DFT results

W2Mo9 [C2/m]
functional: r²SCAN
electrons per atom (filled shells, W 5d): 4.8
band centre from the Fermi level (filled shells, W 5d): -3.12 eV
electrons per atom (filled shells, Mo 4d): 5.2
band centre from the Fermi level (filled shells, Mo 4d): -3.02 eV

Cu₃Ga₃Te₄Se₂ [C2]
functional: r2SCAN+rVV10
electrons per atom (filled shells, Cu 3d): 9.8
band centre from the valence band top (filled shells, Cu 3d): -2.26 eV
electrons per atom (filled shells, Ga 4s): 1.1
band centre from the valence band top (filled shells, Ga 4s): -7.57 eV
electrons per atom (filled shells, Ga 4p): 1.8
electrons per atom (filled shells, Te 5s): 1.7

ZrHg3 [Pm-3m]
functional: r²SCAN
electrons per atom (filled shells, Zr 4d): 3.6
band centre from the Fermi level (filled shells, Zr 4d): -1.52 eV
electrons per atom (filled shells, Hg 5d): 9.9
band centre from the Fermi level (filled shells, Hg 5d): -7.48 eV

Hf6MoIn5 [Cmmm]
functional: r²SCAN
electrons per atom (filled shells, In 5p): 2.3
band centre from the Fermi level (filled shells, In 5p): -2.98 eV

C18H24CuN2O12 [P-1]
functional: r2SCAN+rVV10
electrons per atom (filled shells, C 2p): 2.5
band centre from the valence band top (filled shells, C 2p): -5.60 eV
electrons per atom (filled shells, O 2p): 4.8
band centre from the valence band top (filled shells, O 2p): -3.88 eV

Ba₃(SeO₃)₂Br₂ [C2/c]
functional: r²SCAN
electrons per atom (filled shells, Ba 5p): 5.9
band centre from the valence band top (filled shells, Ba 5p): -10.82 eV
electrons per atom (filled shells, Se 4p): 2.1
band centre from the valence band top (filled shells, Se 4p): -4.61 eV
electrons per atom (filled shells, Br 4p): 5.8
band centre from the valence band top (filled shells, Br 4p): -1.30 eV

HfZnGa [C2/m]
functional: r²SCAN
electrons per atom (filled shells, Ga 4p): 2.8
band centre from the Fermi level (filled shells, Ga 4p): -3.37 eV

VFe₆Rh [P4/mmm]
functional: r²SCAN
electrons per atom (filled shells, V 3d): 3.9
band centre from the Fermi level (filled shells, V 3d): -2.57 eV
electrons per atom (filled shells, Fe 3d): 6.7
band centre from the Fermi level (filled shells, Fe 3d): -2.75 eV
electrons per atom (filled shells, Rh 4d): 8.4
band centre from the Fermi level (filled shells, Rh 4d): -3.33 eV

NaLiScF₅ [C2/c]
functional: r²SCAN
electrons per atom (filled shells, Sc 3d): 1.0
band centre from the valence band top (filled shells, Sc 3d): -1.91 eV
electrons per atom (filled shells, F 2p): 5.7
band centre from the valence band top (filled shells, F 2p): -1.11 eV

Na₂CaNpBr₈ [P2/m]
functional: r2SCAN+U
electrons per atom (filled shells, Np 6d): 2.2
electrons per atom (filled shells, Np 5f): 3.8
band centre from the valence band top (filled shells, Np 5f): -1.50 eV
electrons per atom (filled shells, Br 4p): 5.5
band centre from the valence band top (filled shells, Br 4p): -1.46 eV

Fe₄Co [Fmmm]
functional: r²SCAN
electrons per atom (filled shells, Fe 3d): 6.8
band centre from the Fermi level (filled shells, Fe 3d): -2.42 eV
electrons per atom (filled shells, Co 3d): 7.7
band centre from the Fermi level (filled shells, Co 3d): -2.97 eV

Co₂NiGa₂ [Cmcm]
functional: r²SCAN
electrons per atom (filled shells, Co 3d): 7.9
band centre from the Fermi level (filled shells, Co 3d): -2.32 eV
electrons per atom (filled shells, Ni 3d): 8.9
band centre from the Fermi level (filled shells, Ni 3d): -2.12 eV
electrons per atom (filled shells, Ga 4s): 1.1
band centre from the Fermi level (filled shells, Ga 4s): -7.78 eV

Rh₃SBr₇ [P3m1]
functional: r2SCAN+rVV10
electrons per atom (filled shells, Rh 4d): 7.8
band centre from the valence band top (filled shells, Rh 4d): -2.33 eV
electrons per atom (filled shells, S 3p): 4.2
band centre from the valence band top (filled shells, S 3p): -3.50 eV
electrons per atom (filled shells, Br 4p): 5.2
band centre from the valence band top (filled shells, Br 4p): -2.97 eV

Zr₂Fe₂GeSiC [Cm]
functional: r²SCAN
electrons per atom (filled shells, Zr 4d): 3.1
band centre from the Fermi level (filled shells, Zr 4d): -2.90 eV
electrons per atom (filled shells, Fe 3d): 6.7
band centre from the Fermi level (filled shells, Fe 3d): -3.15 eV
electrons per atom (filled shells, Ge 4s): 1.3
band centre from the Fermi level (filled shells, Ge 4s): -9.91 eV

BaIrSnGe₂ [I4mm]
functional: r²SCAN
electrons per atom (filled shells, Ba 5p): 5.9
band centre from the Fermi level (filled shells, Ba 5p): -13.31 eV
electrons per atom (filled shells, Ir 5d): 8.2
band centre from the Fermi level (filled shells, Ir 5d): -2.66 eV
electrons per atom (filled shells, Sn 5s): 1.5
band centre from the Fermi level (filled shells, Sn 5s): -7.26 eV

AcZr₂F₁₁ [Ibam]
functional: r²SCAN
electrons per atom (filled shells, Ac 6d): 0.8
band centre from the valence band top (filled shells, Ac 6d): -2.09 eV
electrons per atom (filled shells, Ac 5f): 0.4
band centre from the valence band top (filled shells, Ac 5f): -1.46 eV
electrons per atom (filled shells, Zr 4d): 1.4
band centre from the valence band top (filled shells, Zr 4d): -2.75 eV

LaMg₂Ga₆ [Immm]
functional: r²SCAN
electrons per atom (filled shells, La 5d): 2.0
band centre from the Fermi level (filled shells, La 5d): -2.60 eV
electrons per atom (filled shells, La 4f): 0.2
band centre from the Fermi level (filled shells, La 4f): -1.40 eV
electrons per atom (filled shells, Ga 4s): 1.1
band centre from the Fermi level (filled shells, Ga 4s): -6.81 eV

TaNbPt2 [Cmmm]
functional: r²SCAN
electrons per atom (filled shells, Ta 5d): 4.0
band centre from the Fermi level (filled shells, Ta 5d): -2.76 eV
electrons per atom (filled shells, Nb 4d): 4.3
band centre from the Fermi level (filled shells, Nb 4d): -2.64 eV
electrons per atom (filled shells, Pt 5d): 8.8
band centre from the Fermi level (filled shells, Pt 5d): -4.34 eV

Rb2SrMnI6 [R-3]
functional: r2SCAN+U+rVV10
electrons per atom (filled shells, Rb 4p): 6.0
band centre from the valence band top (filled shells, Rb 4p): -9.92 eV
electrons per atom (filled shells, Mn 3d): 5.3
band centre from the valence band top (filled shells, Mn 3d): -3.58 eV
electrons per atom (filled shells, I 5p): 5.7
band centre from the valence band top (filled shells, I 5p): -1.14 eV

TiCoGa [P-62m]
functional: r²SCAN
electrons per atom (filled shells, Ga 4p): 2.5
band centre from the Fermi level (filled shells, Ga 4p): -3.05 eV

Li₃PrPm₂Te₆ [C2/m]
functional: r2SCAN+rVV10
electrons per atom (filled shells, Pr 5d): 1.9
electrons per atom (filled shells, Pm 5d): 1.9
electrons per atom (filled shells, Te 5s): 1.7
band centre from the valence band top (filled shells, Te 5s): -10.36 eV
electrons per atom (filled shells, Te 5p): 4.8
band centre from the valence band top (filled shells, Te 5p): -1.94 eV

Sr₃NiInO₆ [P2₁/c]
functional: r2SCAN+U
electrons per atom (filled shells, Ni 3d): 8.1
band centre from the valence band top (filled shells, Ni 3d): -3.43 eV
electrons per atom (filled shells, In 5s): 0.6
band centre from the valence band top (filled shells, In 5s): -5.17 eV
electrons per atom (filled shells, In 5p): 0.7
band centre from the valence band top (filled shells, In 5p): -3.14 eV

MgCuAu4 [C2/m]
functional: r²SCAN
electrons per atom (filled shells, Cu 3d): 9.8
band centre from the Fermi level (filled shells, Cu 3d): -2.52 eV
electrons per atom (filled shells, Au 5d): 9.8
band centre from the Fermi level (filled shells, Au 5d): -4.67 eV

Cs₃Y₂BiTe₆ [C2/m]
functional: r2SCAN+rVV10
electrons per atom (filled shells, Cs 5p): 6.0
band centre from the valence band top (filled shells, Cs 5p): -8.49 eV
electrons per atom (filled shells, Y 4d): 1.8
electrons per atom (filled shells, Bi 6s): 2.0
band centre from the valence band top (filled shells, Bi 6s): -10.24 eV
electrons per atom (filled shells, Bi 6p): 2.4

Mg₂Co₃Sb [R-3m]
functional: r²SCAN
electrons per atom (filled shells, Co 3d): 7.9
band centre from the Fermi level (filled shells, Co 3d): -2.56 eV
electrons per atom (filled shells, Sb 5s): 1.7
band centre from the Fermi level (filled shells, Sb 5s): -11.16 eV
electrons per atom (filled shells, Sb 5p): 4.1
band centre from the Fermi level (filled shells, Sb 5p): -5.02 eV

Ni₅Pt₂Sb [Fmmm]
functional: r²SCAN
electrons per atom (filled shells, Sb 5p): 3.6
band centre from the Fermi level (filled shells, Sb 5p): -5.45 eV

La2PtIn3 [P63/mmc]
functional: r²SCAN
electrons per atom (filled shells, La 5d): 2.2
band centre from the Fermi level (filled shells, La 5d): -1.95 eV
electrons per atom (filled shells, La 4f): 0.2
band centre from the Fermi level (filled shells, La 4f): -1.28 eV
electrons per atom (filled shells, Pt 5d): 9.0
band centre from the Fermi level (filled shells, Pt 5d): -3.08 eV

Ba₃PtAl₁₀O₂₀ [C2/m]
functional: r²SCAN
electrons per atom (filled shells, O 2p): 5.2
band centre from the valence band top (filled shells, O 2p): -3.32 eV

Mn₅SiP₂ [Immm]
functional: r²SCAN
electrons per atom (filled shells, Mn 3d): 5.8
band centre from the Fermi level (filled shells, Mn 3d): -2.73 eV
electrons per atom (filled shells, Si 3p): 3.3
band centre from the Fermi level (filled shells, Si 3p): -3.59 eV
electrons per atom (filled shells, P 3p): 4.0
band centre from the Fermi level (filled shells, P 3p): -4.48 eV

Cr₂PtN [Pmmn]
functional: r²SCAN
electrons per atom (filled shells, Cr 3d): 4.7
band centre from the Fermi level (filled shells, Cr 3d): -2.71 eV
electrons per atom (filled shells, Pt 5d): 9.0
band centre from the Fermi level (filled shells, Pt 5d): -3.40 eV
electrons per atom (filled shells, N 2p): 4.2
band centre from the Fermi level (filled shells, N 2p): -5.83 eV

Bi₂AuSe₂ [P2₁/m]
functional: r2SCAN+rVV10
electrons per atom (filled shells, Bi 6s): 1.9
band centre from the Fermi level (filled shells, Bi 6s): -10.89 eV
electrons per atom (filled shells, Bi 6p): 2.6
electrons per atom (filled shells, Au 5d): 9.7
band centre from the Fermi level (filled shells, Au 5d): -4.44 eV
electrons per atom (filled shells, Se 4p): 4.6

Sc(NH3)2Br3 [P-1]
functional: r2SCAN+rVV10
electrons per atom (filled shells, Sc 3d): 1.3
band centre from the valence band top (filled shells, Sc 3d): -1.90 eV
electrons per atom (filled shells, N 2p): 4.3
band centre from the valence band top (filled shells, N 2p): -5.11 eV
electrons per atom (filled shells, H 1s): 0.4
band centre from the valence band top (filled shells, H 1s): -6.40 eV